First-principles data

At the r²SCAN+U level, monoclinic CoNa3F7 (No. 8) shows a nearest-neighbour Co–F distance of 1.78 Å and a nearest-neighbour Na–F distance of 2.10 Å.
According to DFT-r2SCAN, CaNi8In3 (R3m) has a distance between nearest nickel atoms of 2.41 Å, a nearest-neighbour Ni–In distance of 2.84 Å and a nearest-neighbour Ca–Ni distance of 2.87 Å.
According to r²SCAN+U, PuTa4O11 (P6322) has a nearest-neighbour Ta–O distance of 1.97 Å and a nearest-neighbour Pu–O distance of 2.47 Å.
According to r²SCAN+rVV10, monoclinic NpAg2Tl2Se4 (No. 12) has a nearest-neighbour Ag–Se distance of 2.61 Å, a nearest-neighbour Np–Se distance of 2.85 Å and a nearest-neighbour Tl–Se distance of 3.28 Å.